{"compound": "Ti₂LaSr₃O₈", "space_group": "P1", "method": "r2SCAN+U", "electron effective mass [m_e]": 2.10}
{"compound": "BiSmO₄", "space_group": "C2/c", "method": "r²SCAN", "electron effective mass [m_e]": 0.39}
{"compound": "C₁₁H₁₀N₂O", "space_group": "Cc", "method": "r2SCAN+rVV10", "electron effective mass [m_e]": 14.00}
{"compound": "CuHgPdO4", "space_group": "Imma", "method": "r²SCAN", "electron effective mass [m_e]": 0.44}